First-principles data

Ca₂NiPt₃Al₄ [P4̄m2] was studied in r2SCAN meta-GGA, where its plasma energy equals 4.31 eV, its RMS Fermi velocity equals 5.17 ×10⁵ m/s, its figure of merit ρ_0λ equals 14.7 ×10⁻¹⁶ Ω m², its minimum unscreened plasma frequency equals 3.49 eV, its maximum plasma energy ħω_p equals 4.67 eV and its resistivity scaling figure of merit ρλ for the best axis equals 12.0 ×10⁻¹⁶ Ω m². KLi₆TaO₆ [R3̄m] (calculated at 600 K) was studied in r2SCAN meta-GGA, where its κ_L equals 3.6 W/m·K, its isotopically pure lattice thermal conductivity equals 3.6 W/m·K, its lattice thermal conductivity κ_L for 100 nm grains equals 3.1 W/m·K, its thermal diffusivity due to phonons equals 0.95 mm²/s, its heat capacity at constant volume (C_v) equals 3.81 MJ/(m³ K) and its mode-heat-capacity-weighted average anharmonic linewidth as a percentage of frequency equals 4.5. MnNbZn4 [F-43m] was studied in PET-OMat-S (machine-learned potential), where its bulk modulus K equals 99 GPa. Within r²SCAN shifted to the HSE06 gap, BaAlTaO5 [C2/c] is found to have an E_onset (direct absorption, α = 1/μm) of 5.45 eV, a calculated excess of the optical onset over the energy gap of 0.19 eV, an E_onset (direct absorption, α = 10/μm) of 5.78 eV, a direct contribution to the absorption coefficient at 589 nm of 0.00 per μm and a theoretical maximum power conversion efficiency of a 0.5 μm thick solar cell from direct absorption of 0.0 %.